{"compound": "PtCrK4F12", "space_group": "R-3m", "method": "PW91", "remark": "another spin order may be lower", "magnetic moment per formula unit [μB]": 2.00}
{"compound": "ScCoB2", "space_group": "Pnma", "method": "r²SCAN", "total magnetic moment [μB per formula unit]": 0.00}
{"compound": "Nb2Fe2O7", "space_group": "C2/m", "method": "PBEsol+U", "remark": "other calculations of this phase find no net moment", "magnetic moment per formula unit [μB]": 8.00}
{"compound": "TiMn7Ca7SrO21", "space_group": "P1", "method": "r2SCAN+U", "magnetic moment [μB/formula unit]": 19.00}
{"compound": "TiAgCoAl", "space_group": "P4mm", "method": "rSCAN", "remark": "another spin order may be lower", "magnetic moment per formula unit [μB]": 1.06}
{"compound": "V3NbSe8", "space_group": "C2/m", "method": "GGA-PBEsol", "remark": "another spin order may be lower", "magnetic moment [μB/formula unit]": 3.60}
{"compound": "TiFeRb2O4", "space_group": "C2", "method": "r2SCAN+U", "remark": "the magnetic order is undecided", "net moment per formula unit [μB]": 4.0}
{"compound": "NiMn3F8", "space_group": "P2/m", "method": "AM05", "remark": "another spin order may be lower", "net magnetic moment [μB per formula unit]": 3.0}
{"compound": "Cu3RbSe2", "space_group": "C2/m", "method": "r2SCAN+rVV10", "total magnetic moment [μB per formula unit]": 0.00}
{"compound": "Rb3Ta3O12B2", "space_group": "P-62m", "method": "r²SCAN", "magnetic moment per formula unit [μB]": 0.00}
{"compound": "half-Heusler IrTiAs", "method": "r²SCAN", "magnetic moment per formula unit [μB]": 0.00}
{"compound": "PtPdCo4", "space_group": "Cm", "method": "r²SCAN", "remark": "another spin order may be lower", "magnetic moment per formula unit [μB]": 8.26}